Formula	Symmetry	Functional	Lowest zone-center optical phonon frequency (negative if imaginary) [cm^-1]	Average linear thermal expansion coefficient at 300 K [ppm/K]	Grüneisen parameter at 300 K	Isobaric heat capacity at 300 K [J/(mol K)]	Entropy at 298.15 K [J/(mol K)]
TiSiO4	Cmmm	PET-OMAD-S (machine-learned potential)	141.7	5.364	1.274	101.40	75.90
InGa3Al2N6	Pmm2	r2SCAN	100.0	3.388	0.793	205.1	183.4
InAsS	P2₁/m, #11	PBEsol	27.06	17.54	1.732	72.93	110.61
GeSn	Pmma	r2SCAN	55.53	6.857	0.807	47.76	75.04